First-principles data

With r2SCAN meta-GGA, we obtain for Cu3O4 (P2_1/c) a Cu 3d electron count per atom (filled states) of 9.1, a mean energy of the filled copper 3d states measured from the Fermi level of -3.33 eV, an O 2p electron count per atom (filled states) of 5.0 and a mean energy of the filled oxygen 2p states measured from the Fermi level of -4.27 eV.
Calculations on RbK3(NO3)4 (R32) with r2SCAN meta-GGA yield an O 2p electron count per atom (filled states) of 4.6 and a mean energy of the filled oxygen 2p states measured from the valence band edge of -3.02 eV.
Calculations on YMg14Ni (Amm2) with r2SCAN meta-GGA yield an Y 4d electron count per atom (filled states) of 3.0, a mean energy of the filled yttrium 4d states measured from the Fermi level of -1.41 eV, a Ni 3d electron count per atom (filled states) of 9.1 and a mean energy of the filled nickel 3d states measured from the Fermi level of -1.39 eV.
Calculations on MgPdCuIn (F-43m) with r2SCAN meta-GGA yield an In 5p electron count per atom (filled states) of 2.9 and a mean energy of the filled indium 5p states measured from the Fermi level of -3.20 eV.
With r2SCAN meta-GGA, we obtain for CaAuSb (P6_3/mmc) an Au 5d electron count per atom (filled states) of 9.8, a mean energy of the filled gold 5d states measured from the Fermi level of -5.56 eV, a Sb 5s electron count per atom (filled states) of 1.7, a mean energy of the filled antimony 5s states measured from the Fermi level of -10.37 eV, a Sb 5p electron count per atom (filled states) of 4.4 and a mean energy of the filled antimony 5p states measured from the Fermi level of -3.47 eV.
With r²SCAN+rVV10, we obtain for LaAuTe2 (Pbcm) a La 5d electron count per atom (filled states) of 1.9, a La 4f electron count per atom (filled states) of 0.2, a mean energy of the filled lanthanum 4f states measured from the valence band edge of -1.34 eV, an Au 5d electron count per atom (filled states) of 9.7, a mean energy of the filled gold 5d states measured from the valence band edge of -3.94 eV and a Te 5s electron count per atom (filled states) of 1.7.
Calculations on Y3Cu6Ga5 (Immm) with r2SCAN meta-GGA yield a Ga 4p electron count per atom (filled states) of 2.6 and a mean energy of the filled gallium 4p states measured from the Fermi level of -2.83 eV.
With r2SCAN meta-GGA, we obtain for Ca2NbPt3Si4 (P-4m2) a Nb 4d electron count per atom (filled states) of 4.5, a mean energy of the filled niobium 4d states measured from the Fermi level of -2.24 eV, a Pt 5d electron count per atom (filled states) of 9.0, a mean energy of the filled platinum 5d states measured from the Fermi level of -4.32 eV, a Si 3p electron count per atom (filled states) of 3.1 and a mean energy of the filled silicon 3p states measured from the Fermi level of -3.61 eV.
With r2SCAN meta-GGA, we obtain for InAlF4 (I4/mcm) a F 2p electron count per atom (filled states) of 5.7 and a mean energy of the filled fluorine 2p states measured from the valence band edge of -4.37 eV.
Calculations on SrLaRh2O6 (Pmn2_1) with r2SCAN meta-GGA yield a La 5d electron count per atom (filled states) of 1.2, a mean energy of the filled lanthanum 5d states measured from the Fermi level of -4.02 eV, a La 4f electron count per atom (filled states) of 0.2, a mean energy of the filled lanthanum 4f states measured from the Fermi level of -2.83 eV, a Rh 4d electron count per atom (filled states) of 7.1 and a mean energy of the filled rhodium 4d states measured from the Fermi level of -3.07 eV.
Calculations on La4MgIn2 (R-3m) with r2SCAN meta-GGA yield an In 5p electron count per atom (filled states) of 2.4 and a mean energy of the filled indium 5p states measured from the Fermi level of -1.34 eV.
With r²SCAN+rVV10, we obtain for Rb2CuIrCl6 (P-3m1) a Rb 4p electron count per atom (filled states) of 6.0, a mean energy of the filled rubidium 4p states measured from the valence band edge of -11.10 eV, a Cu 3d electron count per atom (filled states) of 9.9, a mean energy of the filled copper 3d states measured from the valence band edge of -0.59 eV, an Ir 5d electron count per atom (filled states) of 7.5 and a mean energy of the filled iridium 5d states measured from the valence band edge of -3.28 eV.
Calculations on Ni2PtSi4 (R-3m) with r2SCAN meta-GGA yield a Ni 3d electron count per atom (filled states) of 8.9, a mean energy of the filled nickel 3d states measured from the Fermi level of -3.24 eV, a Pt 5d electron count per atom (filled states) of 9.0, a mean energy of the filled platinum 5d states measured from the Fermi level of -4.26 eV, a Si 3p electron count per atom (filled states) of 2.8 and a mean energy of the filled silicon 3p states measured from the Fermi level of -4.65 eV.
Calculations on NaCoInF6 (P-31c) with r²SCAN+U yield a Co 3d electron count per atom (filled states) of 7.1, a mean energy of the filled cobalt 3d states measured from the valence band edge of -2.02 eV, an In 5s electron count per atom (filled states) of 0.4, a mean energy of the filled indium 5s states measured from the valence band edge of -6.10 eV, an In 5p electron count per atom (filled states) of 0.5 and a mean energy of the filled indium 5p states measured from the valence band edge of -4.60 eV.
Calculations on K3Sr2SbO6 (C2/m) with r2SCAN meta-GGA yield a K 3p electron count per atom (filled states) of 6.0, a mean energy of the filled potassium 3p states measured from the valence band edge of -12.47 eV, a Sb 5s electron count per atom (filled states) of 0.8, a mean energy of the filled antimony 5s states measured from the valence band edge of -6.73 eV, a Sb 5p electron count per atom (filled states) of 1.1 and a mean energy of the filled antimony 5p states measured from the valence band edge of -3.37 eV.
With r2SCAN meta-GGA, we obtain for Ba3Pd7In2 (R-3m) a Ba 5p electron count per atom (filled states) of 5.9, a mean energy of the filled barium 5p states measured from the Fermi level of -13.86 eV, a Pd 4d electron count per atom (filled states) of 9.5, a mean energy of the filled palladium 4d states measured from the Fermi level of -2.74 eV, an In 5s electron count per atom (filled states) of 1.3 and a mean energy of the filled indium 5s states measured from the Fermi level of -5.98 eV.
With r²SCAN+U, we obtain for LiMn(CO3)2 (P-1) a Mn 3d electron count per atom (filled states) of 4.9, a mean energy of the filled manganese 3d states measured from the valence band edge of -3.60 eV, a C 2p electron count per atom (filled states) of 1.4, a mean energy of the filled carbon 2p states measured from the valence band edge of -6.71 eV, an O 2p electron count per atom (filled states) of 4.8 and a mean energy of the filled oxygen 2p states measured from the valence band edge of -3.89 eV.
Calculations on La3Pt2Zn2Si4 (Immm) with r2SCAN meta-GGA yield a Zn 3d electron count per atom (filled states) of 9.9, a mean energy of the filled zinc 3d states measured from the Fermi level of -7.74 eV, a Si 3p electron count per atom (filled states) of 3.2 and a mean energy of the filled silicon 3p states measured from the Fermi level of -2.95 eV.
Calculations on Li3Fe2O6 (C2/m) with r²SCAN+U yield a Fe 3d electron count per atom (filled states) of 5.6, a mean energy of the filled iron 3d states measured from the Fermi level of -6.23 eV, an O 2p electron count per atom (filled states) of 5.0 and a mean energy of the filled oxygen 2p states measured from the Fermi level of -3.36 eV.
With r2SCAN meta-GGA, we obtain for Nb3Ni3Rh2 (Pmmm) a Nb 4d electron count per atom (filled states) of 4.2, a mean energy of the filled niobium 4d states measured from the Fermi level of -2.83 eV, a Ni 3d electron count per atom (filled states) of 8.8, a mean energy of the filled nickel 3d states measured from the Fermi level of -2.17 eV, a Rh 4d electron count per atom (filled states) of 8.3 and a mean energy of the filled rhodium 4d states measured from the Fermi level of -3.33 eV.
Calculations on La4ScAg5 (P4/mmm) with r2SCAN meta-GGA yield an Ag 4d electron count per atom (filled states) of 9.7 and a mean energy of the filled silver 4d states measured from the Fermi level of -5.10 eV.
Calculations on Zn7O2(AsO6)(AsO4) (Imma) with r2SCAN meta-GGA yield an O 2p electron count per atom (filled states) of 5.2 and a mean energy of the filled oxygen 2p states measured from the valence band edge of -3.91 eV.
Calculations on Pd7GaAs2Te2 (I4/mmm) with r2SCAN meta-GGA yield a Te 5p electron count per atom (filled states) of 4.1 and a mean energy of the filled tellurium 5p states measured from the Fermi level of -3.41 eV.
With r2SCAN meta-GGA, we obtain for RhPt6Al (P4/mmm) a Rh 4d electron count per atom (filled states) of 8.2, a mean energy of the filled rhodium 4d states measured from the Fermi level of -2.71 eV, a Pt 5d electron count per atom (filled states) of 8.9, a mean energy of the filled platinum 5d states measured from the Fermi level of -3.66 eV, an Al 3p electron count per atom (filled states) of 2.1 and a mean energy of the filled aluminum 3p states measured from the Fermi level of -5.11 eV.